First-principles data

AuAg4Al (space group Cmmm)
functional: EAM (force field)
remark: doubtful: it relaxed to a cell whose proportions differ from the given one's by over 8%
volume of the unit cell (Z = 2): 201.8 Å³
volume per atom: 16.82 Å³

Mg6NiCu (space group Amm2, No. 38)
functional: r2SCAN
volume of the unit cell: 289.1 Å³
number of formula units Z: 2

BaBeTe2 (space group R-3m)
functional: MACE-MPA-0 (machine-learned potential)
unit cell volume (hexagonal axes, 12 atoms): 356.4 Å³
volume per atom: 29.70 Å³

WMoS2Te2 (space group Pm, No. 6)
functional: rVV10
volume of the conventional unit cell: 272.7 Å³
number of formula units Z: 2

tetragonal perovskite PbTiO3
functional: r2SCAN+rVV10
volume of the conventional unit cell (5 atoms): 63.20 Å³

RbAgHfSeS2 (space group P2_1/m, No. 11)
functional: r2SCAN
unit cell volume (Z = 2): 303.8 Å³

Pt5GaAs (space group P4/mmm, No. 123)
functional: r2SCAN
unit cell volume (Z = 1): 110.4 Å³
volume per atom: 15.77 Å³

LaLuV2O6 (space group P2_1, No. 4)
functional: r2SCAN+U
unit cell volume: 232.4 Å³
number of atoms in the cell: 20